TiIrCu (P6_3/mmc) by r²SCAN => volume 13.6 Å³/atom
LiBiS2 (Pnma) by r²SCAN => density 4.90 g/cm³, energy above competing phases 12 meV/atom, cohesive energy 3.28 eV/atom
Ba2PtAuZn6 (Fm-3m) by r²SCAN => states at the Fermi level per eV per atom of its element (Ba 5d) 1.78, states at the Fermi level per eV per atom of its element (Pt 5d) 0.26, states at the Fermi level per eV per atom of its element (Au 5d) 0.078, states at the Fermi level per eV per atom of its element (Zn 3d) 0.008
RhPt3Cu2 (P4/mmm) by r²SCAN => absorption of a small sphere in water (400 to 700 nm) 14 μm²/μm³, absorption of a small sphere in water (700 to 1350 nm) 2.7 μm²/μm³